Calculated properties

TaNbV2Ni2 (space group Amm2) | DFT (r2SCAN) | G-modulus: 88.8 GPa | E-modulus: 234 GPa | ν: 0.32 | mass density: 9.90 g cm⁻³ | B: 216 GPa | universal anisotropy index A^U: 0.06
BaLaPd2Sb2 (space group P-3m1, No. 164) | r2SCAN+rVV10 | G-modulus: 29 GPa | E-modulus: 77 GPa
Na4AgBr5 (space group Immm, No. 71) | r2SCAN+rVV10 | G-modulus: 13.8 GPa | E-modulus: 35.5 GPa | ν: 0.29 | mass density: 3.96 g cm⁻³ | B: 28.1 GPa | universal anisotropy index A^U: 0.60
orthorhombic CaNbO3 | DFT (r2SCAN) | G-modulus: 83 GPa | E-modulus: 215 GPa
Zn2Sn (space group Cmcm, No. 63) | DFT (r2SCAN) | G-modulus: 22.6 GPa | E-modulus: 61.0 GPa | ν: 0.35 | mass density: 7.39 g cm⁻³ | B: 66.7 GPa | universal anisotropy index A^U: 1.8
RbScCr2O8 (space group P-3m1) | DFT (r2SCAN) | G-modulus: 20.9 GPa | E-modulus: 51.9 GPa | ν: 0.24 | mass density: 2.93 g cm⁻³ | B: 28.2 GPa | universal anisotropy index A^U: 1.2
vanadium(III) oxyfluoride (space group Cmmm, No. 65) | r2SCAN+U | G-modulus: 101 GPa | E-modulus: 257 GPa
Sc2WC2 (space group C2/m, No. 12) | DFT-PBEsol | G-modulus: 100 GPa | E-modulus: 248 GPa
K2MgCr2O8·2H2O (space group P-1, No. 2) | DFT (r2SCAN) | G-modulus: 20.4 GPa | E-modulus: 52.7 GPa | ν: 0.29 | mass density: 2.65 g cm⁻³ | B: 39.8 GPa | universal anisotropy index A^U: 1.4; vs observed: density = 2.59 g/cm³ (triclinic)
La3ScAl8 (space group R3m) | DFT (r2SCAN) | G-modulus: 47.2 GPa | E-modulus: 117 GPa | ν: 0.24 | mass density: 4.39 g cm⁻³ | B: 74.0 GPa | universal anisotropy index A^U: 0.13
Hf2AsTe2 (space group R-3m, No. 166) | r2SCAN+rVV10 | G-modulus: 28.3 GPa | E-modulus: 69.6 GPa | ν: 0.23 | mass density: 8.85 g cm⁻³ | B: 38.5 GPa | universal anisotropy index A^U: 1.8
SrY3(BO3)4 (space group R32, No. 155) | DFT (r2SCAN) | G-modulus: 30.5 GPa | E-modulus: 84.1 GPa | ν: 0.38 | mass density: 3.79 g cm⁻³ | B: 109 GPa | universal anisotropy index A^U: 4.1
Sc12Co6Pd (space group Im-3, No. 204) | DFT (r2SCAN) | G-modulus: 22.0 GPa | E-modulus: 60.1 GPa | ν: 0.37 | mass density: 4.70 g cm⁻³ | B: 76.0 GPa | universal anisotropy index A^U: 1.8
pyrite-type palladium dinitride (space group Pa-3, No. 205) | DFT (r2SCAN) | G-modulus: 41 GPa | E-modulus: 103 GPa
DyAl (space group Pbcm, No. 57) | DFT (r2SCAN) | G-modulus: 48.2 GPa | E-modulus: 117 GPa | ν: 0.22 | mass density: 6.80 g cm⁻³ | B: 68.8 GPa | universal anisotropy index A^U: 0.14; vs observed: density = 6.783 g/cm³ (rhombic, X-ray density)
CsCl-type YCd | DFT (r2SCAN) | G-modulus: 31.3 GPa | E-modulus: 80.3 GPa | ν: 0.28 | mass density: 6.40 g cm⁻³ | B: 61.6 GPa | universal anisotropy index A^U: 1.4
V2Co3Ga2 (space group R-3m, No. 166) | DFT (r2SCAN) | G-modulus: 76.6 GPa | E-modulus: 200 GPa | ν: 0.31 | mass density: 7.76 g cm⁻³ | B: 171 GPa | universal anisotropy index A^U: 0.40
Ca5Mn4O9 (space group Cm, No. 8) | r2SCAN+U | G-modulus: 68.7 GPa | E-modulus: 176 GPa | ν: 0.28 | mass density: 4.17 g cm⁻³ | B: 131 GPa | universal anisotropy index A^U: 0.18
Ca(H2PO4)2·H2O (space group P-1, No. 2) | r2SCAN+rVV10 | G-modulus: 20.7 GPa | E-modulus: 53.8 GPa | ν: 0.30 | mass density: 2.29 g cm⁻³ | B: 43.2 GPa | universal anisotropy index A^U: 1.7; vs observed: density = 2.23 g/cm³ (triclinic)
Ta2NbSe2S4 (space group Cm, No. 8) | r2SCAN+rVV10 | G-modulus: 29.3 GPa | E-modulus: 73.2 GPa | ν: 0.25 | mass density: 6.61 g cm⁻³ | B: 36.1 GPa | universal anisotropy index A^U: 6.1
Zn2NiWO6 (space group P21/c, No. 14) | r2SCAN+U | G-modulus: 80.0 GPa | E-modulus: 209 GPa | ν: 0.31 | mass density: 7.62 g cm⁻³ | B: 180 GPa | universal anisotropy index A^U: 0.12
W5NiIr4 (space group P4/mmm, No. 123) | DFT (r2SCAN) | G-modulus: 186 GPa | E-modulus: 471 GPa | ν: 0.27 | mass density: 19.9 g cm⁻³ | B: 342 GPa | universal anisotropy index A^U: 0.82
HfZrTiNi3PdAs4 (space group Pm, No. 6) | DFT (r2SCAN) | G-modulus: 70.0 GPa | E-modulus: 181 GPa | ν: 0.29 | mass density: 8.54 g cm⁻³ | B: 144 GPa | universal anisotropy index A^U: 0.11
Ag2MoTe4O12 (space group C2/c, No. 15) | DFT (r2SCAN) | G-modulus: 15.1 GPa | E-modulus: 40.3 GPa | ν: 0.33 | mass density: 5.96 g cm⁻³ | B: 37.9 GPa | universal anisotropy index A^U: 1.4
Sr4Sb2O (space group I4/mmm, No. 139) | r2SCAN+rVV10 | G-modulus: 17 GPa | E-modulus: 45 GPa
LiSn3 (space group I4/mmm, No. 139) | r2SCAN+rVV10 | G-modulus: 7 GPa | E-modulus: 21 GPa
V2Si2O7 (space group Fd-3m, No. 227) | r2SCAN+U | G-modulus: 175 GPa | E-modulus: 436 GPa | ν: 0.24 | mass density: 4.72 g cm⁻³ | B: 282 GPa | universal anisotropy index A^U: 0.16
V6CrRh (space group Cmmm, No. 65) | DFT (r2SCAN) | G-modulus: 66.3 GPa | E-modulus: 177 GPa | ν: 0.34 | mass density: 7.38 g cm⁻³ | B: 179 GPa
Y6NiS5 (space group C2/m) | DFT (r2SCAN) | G-modulus: 53.5 GPa | E-modulus: 132 GPa | ν: 0.23 | mass density: 4.85 g cm⁻³ | B: 82.6 GPa | universal anisotropy index A^U: 0.43
SeF (space group P1, No. 1) | r2SCAN+rVV10 | G-modulus: 6.4 GPa | E-modulus: 16.4 GPa | ν: 0.29 | mass density: 4.01 g cm⁻³ | B: 10.5 GPa | universal anisotropy index A^U: 4.5
Ba2Ni2In3 (space group C2/m, No. 12) | DFT (r2SCAN) | G-modulus: 21.4 GPa | E-modulus: 56.2 GPa | ν: 0.31 | mass density: 6.78 g cm⁻³ | B: 48.4 GPa | universal anisotropy index A^U: 0.85
ordered Hf0.25Zr0.75N (space group R-3m, No. 166) | DFT (r2SCAN) | G-modulus: 160 GPa | E-modulus: 401 GPa | ν: 0.25 | mass density: 8.83 g cm⁻³ | B: 267 GPa | universal anisotropy index A^U: 0.42